DFT results

Compound & Space group & Functional & Remark & Net moment [μB per atom] \\
\hline
PuLa2Li3Se6 & C2/m, No. 12 & r2SCAN+rVV10 & - & 0.42 \\
VFeHgO4 & F-43m, No. 216 & r2SCAN+U & - & 0.00 \\
In6NbTiSc4 & I4/mmm, No. 139 & WC & doubtful & 0.00 \\
WBiBaKO6 & R3, No. 146 & r²SCAN & - & 0.00 \\
AlCu14Sc & P4/mmm, No. 123 & r²SCAN & - & 0.00 \\
PbCs2Ge & R3, No. 146 & r²SCAN & - & 0.00 \\
Ga3NbTi5 & P6_3/mcm, No. 193 & r²SCAN & - & 0.16 \\
Cu3Au-type SnPt3 & - & MS2 & - & 0.00 \\
NiMoP & P-62m, No. 189 & r²SCAN & - & 0.00 \\
Sc3CoPd & Fmmm & r²SCAN & - & 0.00 \\
Na2H & Ibam, No. 72 & r2SCAN+rVV10 & - & 0.00 \\
WTi & Fd-3m, No. 227 & r²SCAN & - & 0.42 \\
SnMnCu2TeSe3 & Cm, No. 8 & r2SCAN+rVV10 & - & 0.00 \\
Ge2MoS7 & P2_1/m, No. 11 & r2SCAN+rVV10 & the magnetic order is undecided & 0.00 \\
Ti4Pd5Cu & P4/mmm & r²SCAN & - & 0.00 \\
TiSiSe3 & C2/m, No. 12 & r2SCAN+rVV10 & - & 0.00 \\